Computed values

formula; space group; theory; result
VFeAs2O8F2; P-1, triclinic; PET-OMat-S (machine-learned potential); "volume of the conventional unit cell 184.8 Å³; number of formula units Z 1; volume per atom 13.20 Å³"
BiSbTe3; P2_1/m, monoclinic; PBE+D3(BJ); unit cell volume (Z = 2) 326.5 Å³